When tetragonal Ga₃Co₂Li₂ (I4/mmm) is calculated with r2SCAN+rVV10, the volume is 13.2 Å³ per atom.

When interstitial H in marcasite-type FeSe2 (Pnnm) is calculated with r2SCAN with HSE06 band edges, the emission width at 300 K (hole capture at charge -1) is 0.19 eV.